* Mg2HfZrSb4 (P2/m): GGA-PBEsol volume of the conventional unit cell 199.0 Å³, number of formula units Z 1
* Zn3CdS4 (P63mc): PET-OMat-S (machine-learned potential) unit cell volume 345.5 Å³, number of formula units Z 2, volume per atom 21.59 Å³
* LiSr2RuO6 (I4/m): r²SCAN volume of the conventional unit cell 238.0 Å³, number of formula units Z 2
* rocksalt niobium(IV) carbide (Fm-3m): vdW-DF-cx unit cell volume (8 atoms) 89.12 Å³
* RbPtGa4Ge2 (P4/mmm): r²SCAN+rVV10 unit-cell volume (8 atoms) 174.2 Å³
* ZnC2Se2 (Pc): PET-MAD-S 1.6 (machine-learned potential) cell volume 157.5 Å³, number of atoms in the cell 10
* carbon (R-3): PET-OMat-S (machine-learned potential) unit cell volume (hexagonal axes) 136.1 Å³, number of atoms in the cell 24, volume per atom 5.673 Å³
* AgIn2BiTe2 (I-4m2): GGA-PBEsol cell volume V (12 atoms) 415.6 Å³, volume per atom 34.63 Å³
* CdBe2Te3 (Cc): r²SCAN+rVV10 volume of the unit cell (24 atoms) 623.8 Å³
* Ti5AgSn3 (P63/mcm): r²SCAN unit cell volume (Z = 2) 333.2 Å³
* AlGa3P4 (I-42m): PET-OMat-S (machine-learned potential) unit cell volume 334.0 Å³, number of formula units Z 2
* Be3Al2Si6O18 (P6/mcc): r²SCAN0 unit cell volume (58 atoms) 666.4 Å³
* Mg6NiO8 (Fm-3m): SCAN volume of the unit cell 570.1 Å³, number of atoms in the cell 60, volume per atom 9.502 Å³
* HfZr3Se8 (Amm2): GGA-PBE cell volume 580.3 Å³, number of formula units Z 2
* tantalum tetratelluride (P4/mcc): PET-MAD-S 1.6 (machine-learned potential) unit cell volume (10 atoms) 302.9 Å³
* Rb2ScNpTe4 (P2/m): r²SCAN+rVV10 conventional cell volume (Z = 1) 290.1 Å³, volume per atom 36.26 Å³